Calculated properties

According to r²SCAN, orthorhombic yttrium barium copper oxide has an interband ε2 (3 eV) of 2.8 and an interband ε2 (5 eV) of 1.9.
At the r²SCAN shifted to the HSE06 gap level, monoclinic strontium carbonate [P21/m] shows a refractive index at long wavelengths of 1.62, an electronic permittivity of 2.63, a refractive index at 589 nm of 1.63, a birefringence at long wavelengths of 0.174, a birefringence at 589 nm of 0.182 and a Abbe number of 69. Experimentally, SrCO3 (Pnma) has a refractive index of 1.61 (at 589 nm). Experimentally, SrCO3 (strontianite, Pnma) has a size of the birefringence of 0.148 (at 589 nm, gamma minus alpha).